DFT-PBE gives orthorhombic Ru2PbBaO6 in Imm2, orthorhombic (remark: another spin order may be lower) a net moment per formula unit of 3.90 μB.
r²SCAN+rVV10 gives rock-salt ZnO in Fm-3m a net moment per formula unit of 0.00 μB.
PBE+U gives orthorhombic TaIr2RuO8 in Cmm2, orthorhombic (remark: another spin order may be lower) a net moment per formula unit of 0.79 μB.
DFT-r2SCAN gives K3OF in R3c a net moment per formula unit of 0.00 μB.
SCAN predicts that cubic SnFe3 in Fm-3m, cubic has a net moment per formula unit of 7.22 μB.
r²SCAN+rVV10 predicts that CdSb2Se in P63mc has a net moment per formula unit of 0.00 μB.
r²SCAN+D3(BJ) gives monoclinic VTeI in P21/m, monoclinic a net moment per formula unit of 2.00 μB.
r²SCAN+rVV10 predicts that Ba2La2CoTe2O12 in R-3 (remark: other calculations of this phase find no net moment) has a net moment per formula unit of 3.00 μB.
r²SCAN+U gives trigonal OsPtFeO6 in P312, trigonal a net moment per formula unit of 2.00 μB.
r²SCAN+rVV10 gives VWN3 in R-3 a net moment per formula unit of 0.00 μB.
DFT-r2SCAN predicts that EuSrS2 in P4/mmm has a net moment per formula unit of 7.00 μB.
DFT-r2SCAN gives monoclinic Hf8RaC2N8 in P2/m, monoclinic a net moment per formula unit of 0.00 μB.